First-principles data

Within hybrid DFT (HSE06), C5H4LiNO3S in #2 is found to have a computed minimum direct band gap of 5.22 eV and a computed band gap with SOC of 5.21 eV. AgAu2F12 in P-1 was studied in r2SCAN+rVV10, where its computed minimum direct band gap equals 0.71 eV and its computed band gap with SOC equals 0.70 eV. C4H7NO2S in P212121 was studied in hybrid DFT (HSE06), where its computed minimum direct band gap equals 5.93 eV and its computed band gap with SOC equals 5.85 eV. Within hybrid DFT (HSE06), VMo2S4 in C2/m is found to have a computed minimum direct band gap of 0.83 eV. Within hybrid DFT (HSE06), Na3YBr6 in P21/c is found to have a computed minimum direct band gap of 5.54 eV, a computed band gap with SOC of 5.40 eV and a computed lowest direct bandgap including spin-orbit interaction of 5.40 eV. Within hybrid DFT (HSE06), PdScF6 in P-1 is found to have a computed minimum direct band gap of 2.79 eV. Br6KLiPt in #149 was studied in r2SCAN+rVV10, where its computed minimum direct band gap equals 1.88 eV and its computed band gap with SOC equals 1.69 eV. Cl3F12In2P3 in #146 was studied in hybrid DFT (HSE06), where its computed minimum direct band gap equals 5.37 eV. Li3NbP4Sr2 in #164 was studied in hybrid DFT (HSE06), where its computed minimum direct band gap equals 1.20 eV, its calculated density equals 3.10 g cm⁻³ and its decomposition energy (negative if stable) equals 61 meV/atom. TcAlGe in I4mm was studied in hybrid DFT (HSE06), where its computed minimum direct band gap equals 1.64 eV and its computed band gap with SOC equals 0.96 eV. Within hybrid DFT (HSE06), Ca9F14O2 in #147 is found to have a computed minimum direct band gap of 6.19 eV and a computed band gap with SOC of 6.18 eV. Cl7CsTi2 in #13 was studied in hybrid DFT (HSE06), where its computed minimum direct band gap equals 2.87 eV. Within hybrid DFT (HSE06), F5MnTl2 in #123 is found to have a computed minimum direct band gap of 3.94 eV and a computed band gap with SOC of 3.72 eV. BaCeV2O8 in P-3m1 was studied in DFT (r2SCAN), where its computed minimum direct band gap equals 2.18 eV. Within hybrid DFT (HSE06), Rb2ThTeO6 in Fm-3m is found to have a computed minimum direct band gap of 4.85 eV, a computed band gap with SOC of 4.83 eV and a computed lowest direct bandgap including spin-orbit interaction of 4.86 eV. Within r2SCAN+rVV10, Rb3I2Br in Immm is found to have a computed minimum direct band gap of 4.39 eV and a computed band gap with SOC of 4.11 eV.